Fr3RbCu4 [Pmmm]
functional: PET-MAD-S 1.6 (machine-learned potential)
cell volume: 321.5 Å³
number of formula units Z: 1

Cs2PbGeBr6 [P4/mmm]
functional: DFT-PBE
volume of the unit cell (Z = 1): 396.2 Å³
volume per atom: 39.62 Å³

Ca$_{2}$Sb [I4/mmm]
functional: DFT-PBEsol
cell volume: 368.2 Å³
number of formula units Z: 4
volume per atom: 30.68 Å³

Ta2P [P-62m]
functional: DFT-PBEsol
conventional cell volume (9 atoms): 137.4 Å³

MnH3AsO6 [P63, #173]
functional: r2SCAN+rVV10
volume of the conventional unit cell: 192.7 Å³
number of formula units Z: 2

CaTi2O5 [Cmcm]
functional: SevenNet-l3i5 (machine-learned potential)
cell volume V: 490.3 Å³
number of formula units Z: 4

CsCa$_{3}$O [P4mm]
functional: DFT (r2SCAN)
cell volume (40 atoms): 1782 Å³
volume per atom: 44.55 Å³

orthorhombic Cd$_{2}$SnO$_{4}$
functional: DFT (r2SCAN)
cell volume V: 177.5 Å³
number of formula units Z: 2

Ga$_{7}$PAs$_{6}$ [I-4m2]
functional: DFT (r2SCAN)
unit cell volume (Z = 2): 626.4 Å³
volume per atom: 22.37 Å³

ZnSnF6 [Fm-3m]
functional: DFT (LDA)
cell volume V (Z = 4): 484.8 Å³
volume per atom: 15.15 Å³

WCoRu$_{3}$ [Cm]
functional: vdW-DF3-opt1
conventional cell volume (10 atoms): 133.1 Å³
volume per atom: 13.31 Å³

CsNiGaF$_{6}$ [Imma]
functional: PBE+U
cell volume V (36 atoms): 567.0 Å³

HfSSe [Pm]
functional: MACE-MPA-0+D3(BJ) (machine-learned potential)
volume of the unit cell: 272.1 Å³
number of atoms in the cell: 12

CoSi [P6$_{3}$/mmc]
functional: MACE-MPA-0 (machine-learned potential)
unit cell volume: 48.70 Å³
number of atoms in the cell: 4

Ti3AlB [Pm-3m]
functional: DFT-PBE
cell volume (5 atoms): 77.76 Å³

IrRh$_{5}$ [C2/m]
functional: DFT-PBE
conventional cell volume: 169.4 Å³
number of atoms in the cell: 12

Ti$_{5}$In [P2/m]
functional: OFR2
cell volume V: 104.9 Å³
number of atoms in the cell: 6

V7W [I4/mmm]
functional: DFT-PBEsol
conventional cell volume (Z = 2): 212.6 Å³

LaNiSnSi [Cmcm]
functional: DFT (r2SCAN)
conventional cell volume (16 atoms): 332.4 Å³

K$_{3}$Pt$_{6}$AuB$_{2}$ [R-3m]
functional: DFT (r2SCAN)
volume of the conventional unit cell (hexagonal axes, Z = 3): 634.3 Å³

ScIn$_{2}$AlN$_{4}$ [Pmmm]
functional: DFT-PBEsol
volume of the conventional unit cell: 91.83 Å³
number of formula units Z: 1

CaNi$_{4}$In$_{2}$ [I4/mcm]
functional: DFT (r2SCAN)
volume of the unit cell: 459.2 Å³
number of atoms in the cell: 28

PtAgCu$_{6}$ [P4/mmm]
functional: MACE-MPA-0 (machine-learned potential)
volume of the conventional unit cell: 106.3 Å³
number of formula units Z: 1

C$_{12}$H$_{24}$Cl$_{4}$CuN$_{6}$O$_{8}$S$_{2}$ [P-1]
functional: r2SCAN+rVV10
unit-cell volume: 566.6 Å³
number of formula units Z: 1
volume per atom: 9.940 Å³

Ho$_{3}$Co$_{2}$Si$_{7}$ [Amm2]
functional: DFT-PBE
unit-cell volume (24 atoms): 394.3 Å³

MgMnGe [P4/nmm]
functional: hybrid DFT (HSE06)
unit cell volume: 113.0 Å³
number of formula units Z: 2

LuScIn$_{4}$S$_{8}$ [C2/m]
functional: PET-MAD-S 1.6 (machine-learned potential)
unit cell volume: 675.3 Å³
number of atoms in the cell: 28

GaN [P6$_{3}$/mmc]
functional: LAK
unit-cell volume (4 atoms): 39.21 Å³

Zr$_{3}$Te [I-4]
functional: DFT (r2SCAN)
cell volume: 735.7 Å³
number of formula units Z: 8
volume per atom: 22.99 Å³

Fe$_{5}$SnAl$_{4}$ [P4/mmm]
functional: SevenNet-l3i5 (machine-learned potential)
conventional cell volume: 126.9 Å³
number of formula units Z: 1

Hf3S4Se2 [C2/m]
functional: PET-MAD-S 1.6+D3(BJ) (machine-learned potential)
unit-cell volume: 421.6 Å³
number of formula units Z: 2

ZrVN$_{2}$ [P-6m2]
functional: PET-OMAD-S (machine-learned potential)
cell volume V: 48.07 Å³
number of formula units Z: 1
volume per atom: 12.02 Å³